Within HSE06, the point defect Si<sub>Ga</sub> in RbGaCr<sub>2</sub>O<sub>8</sub> [C2/m, monoclinic] (remark: further charges may be stable) is found to have a transition level above valence band (+1/0) of 2.71 eV and a transition level below conduction band (+1/0) of 1.05 eV. Within PBE0, V<sub>Hf</sub>–Si<sub>Hf</sub> in polar orthorhombic HfO<sub>2</sub> [Pca2<sub>1</sub>, orthorhombic] (remark: the host may rearrange around Si_Hf–v_Hf(-2); Si_Hf–v_Hf(-4) may not be converged) is found to have a transition level above valence band (-2/-4) of 2.29 eV. Within r²SCAN with HSE06 band edges, the point defect Cl<sub>O</sub> in Y<sub>2</sub>Mo<sub>3</sub>O<sub>12</sub> [Pba2, orthorhombic] (Wyckoff position 4c at (0.18, 0.37, 0.64)) is found to have a transition level above valence band (+1/0) of 4.06 eV and a transition level below conduction band (+1/0) of 0.97 eV. Within PBE0, the point defect Ti<sub>Ge</sub> in hexagonal GeO<sub>2</sub> is found to have a transition level above valence band (+1/0) of 0.64 eV. The point defect Hf<sub>i</sub> in HfZr<sub>3</sub>O<sub>8</sub> [I-42m, tetragonal] was studied in r²SCAN with HSE06 band edges (remark: further charges may be stable), where its transition level above valence band (+1/0) equals 4.41 eV and its transition level below conduction band (+1/0) equals 1.41 eV. The point defect V<sub>O</sub> in RbDyO<sub>2</sub> [R-3m, rhombohedral] was studied in r²SCAN with HSE06 band edges (remark: further charges may be stable; 4f levels left out), where its transition level above valence band (+2/+1) equals 2.67 eV, its transition level below conduction band (+2/+1) equals 2.41 eV, its transition level above valence band (+1/0) equals 4.21 eV and its transition level below conduction band (+1/0) equals 0.86 eV. The point defect V<sub>O</sub> in Cd<sub>2</sub>P<sub>6</sub>O<sub>17</sub> [P2<sub>1</sub>/c, monoclinic] (Wyckoff position 2a (0, 0, 0)) was studied in DD-RSH-CAM (remark: further charges may be stable; By its imaginary polar vibration the perfect crystal would distort at 0 K, and these numbers are for the undistorted form), where its transition level above valence band (+2/0) equals 5.07 eV and its transition level below conduction band (+2/0) equals 4.50 eV. Within r²SCAN+rVV10 with HSE06 band edges, the point defect V<sub>Sn</sub> in AgCuZnSnTe<sub>4</sub> [I-4, tetragonal] is found to have a transition level above valence band (+2/+1) of 0.08 eV and a transition level below conduction band (+2/+1) of 0.36 eV. Within HSE06, the point defect Li<sub>Cd</sub> in BeCdSn<sub>2</sub>As<sub>4</sub> [I-4, tetragonal] is found to have a transition level above valence band (0/-1) of 0.02 eV and a transition level below conduction band (0/-1) of 0.81 eV. The point defect Al<sub>Zn</sub> in lithium niobate-type ZnGeO<sub>3</sub> was studied in r²SCAN with HSE06 band edges (remark: further charges may be stable), where its transition level above valence band (+1/0) equals 3.67 eV and its transition level below conduction band (+1/0) equals 0.01 eV. Interstitial H in Sc11Nb3O24 [P1] was studied in DD-RSH-CAM, where its transition level above valence band (+1/0) equals 4.42 eV, its transition level below conduction band (+1/0) equals 1.39 eV, its transition level above valence band (0/-1) equals 4.69 eV and its transition level below conduction band (0/-1) equals 1.12 eV. Within r²SCAN with HSE06 band edges, B vacancy in Ba3(BO3)As [P63/mmc] (remark: further charges may be stable) is found to have a transition level above valence band (-2/-3) of 1.11 eV and a transition level below conduction band (-2/-3) of 1.18 eV. Interstitial O in BaY2O4 [Pnma] was studied in r²SCAN with HSE06 band edges (remark: further charges may be stable), where its transition level above valence band (0/-1) equals 2.62 eV, its transition level below conduction band (0/-1) equals 2.22 eV, its transition level above valence band (-1/-2) equals 2.72 eV and its transition level below conduction band (-1/-2) equals 2.12 eV. Within HSE06, the point defect Ag<sub>Nb</sub> in Rb<sub>2</sub>AgNbS<sub>4</sub> [Fddd, orthorhombic] is found to have a transition level above valence band (+1/0) of 0.34 eV, a transition level below conduction band (+1/0) of 2.79 eV, a transition level above valence band (0/-1) of 1.34 eV, a transition level below conduction band (0/-1) of 1.79 eV, a transition level above valence band (-1/-2) of 2.39 eV and a transition level below conduction band (-1/-2) of 0.74 eV. Within r²SCAN with HSE06 band edges, Zn on Si's site in clinopyroxene ZnSiO3 [C2/c] (remark: further charges may be stable) is found to have a transition level above valence band (-1/-2) of 2.76 eV and a transition level below conduction band (-1/-2) of 2.79 eV. Within HSE06, the point defect O<sub>Sb</sub> in K<sub>3</sub>Au<sub>3</sub>Sb<sub>2</sub> [R-3m, rhombohedral] (remark: further charges may be stable) is found to have a transition level above valence band (+1/-1) of 1.08 eV and a transition level below conduction band (+1/-1) of 0.31 eV. The point defect La<sub>i</sub> in La(CN<sub>2</sub>)Cl [P2<sub>1</sub>/m, monoclinic] was studied in HSE06, where its transition level above valence band (+3/+2) equals 2.99 eV and its transition level below conduction band (+3/+2) equals 1.67 eV. The point defect F<sub>S</sub> in Hf<sub>2</sub>N<sub>2</sub>S [P-3m1, trigonal] was studied in r²SCAN with HSE06 band edges, where its transition level above valence band (+1/0) equals 1.75 eV and its transition level below conduction band (+1/0) equals 0.01 eV. Within PBE0, the point defect V<sub>Al</sub> in theta-Al<sub>2</sub>O<sub>3</sub> (remark: v_Al(+2) can rearrange into a lower defect; the host may rearrange around v_Al(+2); the host may rearrange around v_Al(+1)) is found to have a transition level above valence band (+2/+1) of 0.46 eV. Within r²SCAN with HSE06 band edges, the point defect As<sub>i</sub> in β-Si<sub>3</sub>N<sub>4</sub> (remark: further charges may be stable) is found to have a transition level above valence band (+3/+2) of 0.13 eV, a transition level below conduction band (+3/+2) of 5.64 eV, a transition level above valence band (+2/+1) of 1.78 eV, a transition level below conduction band (+2/+1) of 3.98 eV, a transition level above valence band (+1/0) of 2.86 eV and a transition level below conduction band (+1/0) of 2.91 eV. Within HSE06, Al on Si's site in Be2GeSiP4 [I-4] is found to have a transition level above valence band (0/-1) of 0.06 eV and a transition level below conduction band (0/-1) of 1.52 eV. Interstitial H in BaBe2Si2O7 [Pmn21] was studied in r²SCAN with HSE06 band edges, where its transition level above valence band (+1/-1) equals 4.78 eV and its transition level below conduction band (+1/-1) equals 2.86 eV. The point defect V<sub>Ga</sub> in alpha-Ga<sub>4</sub>GeO<sub>8</sub> [C2/m, monoclinic] (4i site at (0.46, 0, 0.28)) was studied in r²SCAN with HSE06 band edges, where its transition level above valence band (-2/-3) equals 2.67 eV and its transition level below conduction band (-2/-3) equals 1.58 eV. The point defect In<sub>Sn</sub> in SnGeS<sub>3</sub> [P2<sub>1</sub>/c, monoclinic] was studied in r²SCAN+rVV10 with HSE06 band edges, where its transition level above valence band (+1/0) equals 0.76 eV, its transition level below conduction band (+1/0) equals 1.40 eV, its transition level above valence band (0/-1) equals 0.87 eV and its transition level below conduction band (0/-1) equals 1.30 eV. The point defect C<sub>O</sub> in hexagonal delafossite YCuO<sub>2</sub> was studied in r²SCAN with HSE06 band edges (remark: further charges may be stable), where its transition level above valence band (0/-1) equals 2.20 eV, its transition level below conduction band (0/-1) equals 1.74 eV, its transition level above valence band (-1/-2) equals 2.94 eV and its transition level below conduction band (-1/-2) equals 1.00 eV. Within r²SCAN with HSE06 band edges, the point defect Fe<sub>Ti</sub> in Pb<sub>2</sub>ZrTiO<sub>6</sub> [R3m, rhombohedral] (remark: further charges may be stable) is found to have a transition level above valence band (+1/-1) of 0.93 eV, a transition level below conduction band (+1/-1) of 2.96 eV, a transition level above valence band (-1/-2) of 3.02 eV and a transition level below conduction band (-1/-2) of 0.86 eV. The point defect O<sub>i</sub> in HfGeO<sub>4</sub> [I4<sub>1</sub>/a, tetragonal] was studied in HSE06, where its transition level above valence band (+2/+1) equals 0.84 eV, its transition level below conduction band (+2/+1) equals 5.40 eV, its transition level above valence band (+1/0) equals 0.96 eV, its transition level below conduction band (+1/0) equals 5.28 eV, its transition level above valence band (0/-2) equals 3.04 eV and its transition level below conduction band (0/-2) equals 3.20 eV. The point defect Sr<sub>K</sub> in antifluorite K<sub>2</sub>Te was studied in DD-RSH-CAM, where its transition level above valence band (+1/0) equals 4.09 eV and its transition level below conduction band (+1/0) equals 0.14 eV. Within DD-RSH-CAM, the point defect B<sub>Si</sub> in zinc-blende GeSi is found to have a transition level above valence band (0/-1) of 0.03 eV and a transition level below conduction band (0/-1) of 0.97 eV. Within DD-RSH-CAM, O vacancy in ScVTe2O8 [P21/c] (site 4e at 0.24 0.57 0.86) is found to have a transition level above valence band (+2/+1) of 2.05 eV and a transition level below conduction band (+2/+1) of 3.06 eV. The point defect O<sub>i</sub> in rhombohedral LaOF was studied in r²SCAN with HSE06 band edges (remark: further charges may be stable), where its transition level above valence band (0/-2) equals 2.25 eV and its transition level below conduction band (0/-2) equals 3.60 eV. Within r²SCAN+rVV10 with HSE06 band edges, the point defect Zr<sub>Bi</sub> in rhombohedral Bi<sub>2</sub>Se<sub>3</sub> (remark: further charges may be stable) is found to have a transition level above valence band (+1/0) of 0.82 eV and a transition level below conduction band (+1/0) of 0.00 eV.